First-principles data

We ran r²SCAN on BaZn2Si2O7 (Cmcm) and found that its static dielectric constant is 8.9.

When zirconium(0001) grown on ε-GaSe(0001) is calculated with r²SCAN+rVV10, the shortest distance across is 2.58 Å and the interface dipole is -0.594 eV.

When tetragonal Ag2CuSbSe4 (I-42m) is calculated with r²SCAN+rVV10, the field gradient Vzz (Sb) is 0.71 ×10²¹ V/m², the field gradient's asymmetry (Sb) is 0.00, the quadrupole coupling size (Sb) is 9.32 MHz, the highest NQR line (Sb) is 2.80 MHz, the field gradient Vzz (Se) is 38.4 ×10²¹ V/m² and the field gradient's asymmetry (Se) is 0.25.

When ScPdAuIn (F-43m) is calculated with r²SCAN, the mean Bader charge (Sc) is 1.65 e, the mean Bader charge (Pd) is -0.90 e, the mean Bader charge (Au) is -1.20 e and the mean Bader charge (In) is 0.45 e.